{"formula": "tetragonal Ti₄O₅", "sg": "I4/m, tetragonal", "xc": "r2SCAN+U", "mean linear thermal expansion at 300 K [ppm/K]": 7.0, "mean linear thermal expansion from 300 to 1000 K [ppm/K]": 8.7, "fully quasi harmonic thermal expansion at 300 K [ppm/K]": 7.2, "mean Gruneisen parameter at 300 K": 1.20, "thermal pressure at 300 K [MPa/K]": 3.6, "zero point swelling [% of volume]": 0.82}